Computed values

the LaGaO3/SrHfxTi1−xO3 (x = 0.5) interface on a (001) LaGaO3 substrate was studied in a dielectric-dependent hybrid+SOC (remark: this method failed a lab check: barrier for electrons), where its Ec(SrHf0.5Ti0.5O3) - Ec(LaGaO3) equals -1.121 eV. Within r²SCAN+rVV10, MgSO4·H2O (#15) is found to have a magnetic moment of 0.00 μB/atom. Within r²SCAN+SOC, La3AlTiS7 (P63) is found to have a La orbital magnetic moment (spin quantization axis along c) of -0.005 μ_B, a Ti orbital magnetic moment (spin quantization axis along c) of -0.034 μ_B, a lanthanum orbital moment m_orb for the [0.87 1 0] spin direction of -0.005 μ_B and a titanium orbital moment m_orb for the [0.87 1 0] spin direction of -0.022 μ_B. Oxygen substituting for nitrogen (site 3 of 6) in In7N6As (#1) (1 out of 12) was studied in r2SCAN, where its unit-cell parameter a equals 3.659 angstrom, its b lattice parameter equals 8.093 angstrom, its cell parameter along the c axis equals 8.929 angstrom, its average nearest-neighbor distance at the 4-coordinate dopant site equals 2.259 angstrom and its ΔV_atom/V_atom equals 0.723 %. GdHS (P-6m2) was studied in HSE06, where its calculated band-gap energy equals 2.50 eV. Within r²SCAN+rVV10, C12H15ClN2OS (#2) is found to have an avg. Bader charge (C) of 0.20 e, an avg. Bader charge (H) of 0.09 e, an avg. Bader charge (O) of -1.20 e, an avg. Bader charge (N) of -1.18 e, an avg. Bader charge (S) of 0.10 e and an avg. Bader charge (Cl) of -0.26 e. the β-Al0.5In0.25Ga1.25O3/β-Al1.5In0.25Ga0.25O3 interface on a (001) β-Al0.5In0.25Ga1.25O3 substrate was studied in a dielectric-dependent hybrid+SOC, where its Ec(β-Al1.5In0.25Ga0.25O3) - Ec(β-Al0.5In0.25Ga1.25O3) equals 0.644 eV, its calculated band gap Eg of β-Al0.5In0.25Ga1.25O3 equals 5.105 eV and its calculated band gap Eg of β-Al1.5In0.25Ga0.25O3 equals 6.148 eV. Within r2SCAN, Nb11Ru (#71) is found to have an elastic stiffness constant C44 of 27.9 GPa, an elastic stiffness constant C55 of 65.4 GPa and an elastic stiffness constant C66 of 20.9 GPa.